Calculated properties

Compound & Space group & Theory & Remark & Highest zone-center phonon frequency [cm-1] \\
\hline
SnPdZr & F$\bar{4}$3m & PBEsol & without LO-TO splitting & 199 \\
YLaPS & R3m & PET-OMAD-S (machine-learned potential) & without LO-TO splitting & 283 \\